With r2SCAN, we obtain for Ag1 Pd3 Sb4 Sr2 (#115) a Sr-site V_zz of 1.56 ×10²¹ V/m², an EFG asymmetry parameter η at the Sr site of 0.51, a magnitude of C_Q(Sr) of 11.5 MHz, a highest Sr NQR frequency of 1.88 MHz, an Ag-site V_zz of -0.61 ×10²¹ V/m² and an EFG asymmetry parameter η at the Ag site of 0.00.

Calculations on TiPt8 (I4/mmm) (-3% uniaxial strain along [110]) with PET-MAD-S 1.6 (machine-learned potential) yield an E(ε) − E(0) of 8.694 meV per atom and a uniaxial tensile stress (negative in compression) of -5.913 GPa.

With HSE06+SOC, we obtain for holes in the valence band of O8 Pd3 Sr2 (#166) a thermoelectric power (TEP) at 900 K with doping of 1e+18 per cubic centimetre of 784 μV/K, a thermoelectric power (TEP) at 900 K with doping of 1e+19 per cubic centimetre of 585 μV/K, a thermoelectric power (TEP) at 900 K with doping of 1e+20 per cubic centimetre of 388 μV/K and a thermoelectric power (TEP) at 900 K with doping of 1e+21 per cubic centimetre of 198 μV/K.

Calculations on Sc6Cu7Zn16 (Fm-3m) with r2SCAN yield a Drude plasma energy ħΩ_p of 2.41 eV, a Fermi-surface rms average of v_F of 3.14 ×10⁵ m/s and a figure of merit ρ_0λ of 28.6 ×10⁻¹⁶ Ω m².

With r2SCAN, we obtain for NaCmMo2O8 (#82) a maximum sphere-projected spin moment of 6.50 Bohr magnetons.

With r2SCAN+SOC, we obtain for NiCu3 (Pm-3m) (on the lattice of NiPt3) a maximum spin magnetic moment on a single atom of 0.021 Bohr magnetons.

Calculations on Al1 Au2 In1 S4 (#17) with MGGAC yield a direction-averaged hole mass m_h (harmonic mean) of 1.120 m_0.

Calculations on Cl8 La6 Se1 (#148) with r2SCAN+rVV10 yield a λ_dip (reflectance) of 620 nm and a R_min at the reflectivity dip of 36 %.

Calculations on iron trialuminide (FeAl3) (#136) (at a temperature of 300 K) with r2SCAN yield a κ_ph of 8.8 W/(m K), a lattice contribution to thermal conductivity in the isotopically pure limit of 8.8 W/(m K), a phonon thermal conductivity for a grain size of 100 nm of 5.6 W/(m K), a phonon thermal diffusivity D_ph of 3.8 mm²/s, a ρc_v of 2.32 MJ/(m³ K) and a specific-heat-weighted anharmonic phonon linewidth in percent of frequency of 1.2. As measured, FeAl3 (C2/m) has a thermal conductivity of 7.95 W/(m K) (thin reaction layer between steel and cast Al).

Calculations on a (011)-oriented C2 Co1 Er1 surface (#38) (top layer Co, then C) with r2SCAN yield a work function of 4.14 eV.

With r2SCAN+U, we obtain for Cl7 Cs3 U1 (#8) an energy separation to the next valence band of the same spin of 0.04 eV and a separation of the valence-band edges of the two spin channels of 0.40 eV.

With r2SCAN, we obtain for As1 Co1 Cu1 (#129) a Drude plasma energy ħΩ_p of 4.16 eV, a Fermi-surface rms average of v_F of 3.74 ×10⁵ m/s, a figure of merit ρ_0λ of 11.6 ×10⁻¹⁶ Ω m², a ħω_p,min of 3.42 eV, a Drude plasma energy (maximum over directions) of 4.48 eV and a resistivity scaling figure of merit ρλ for the best axis of 10.1 ×10⁻¹⁶ Ω m².

With r2SCAN, we obtain for F7 Na1 Rb2 Zn2 (#139) a convex hull distance ΔE_hull of 51 meV per atom, an E_coh of 3.76 eV per atom and a density of 4.27 g/cm³.

With MACE-MPA-0 (machine-learned potential), we obtain for CaPb2Te3 (Immm) (remark: without LO-TO splitting) a highest optical phonon frequency at Γ of 146 cm^-1.

With r2SCAN, we obtain for Ag1 Bi1 Ca2 S4 (#42) an average QTAIM charge of Ag of 0.45 e, an average QTAIM charge of Ca of 1.53 e, an average QTAIM charge of Bi of 1.32 e and an average QTAIM charge of S of -1.21 e.

Calculations on Ti2Ge3Si (Pmma) with r2SCAN yield an rms vibrational amplitude of Si in the a direction at 298 K of 0.070 Å, a square root of the b-axis mean-square displacement of Si at 298 K of 0.070 Å and a Si c-axis RMS displacement at 298 K of 0.075 Å.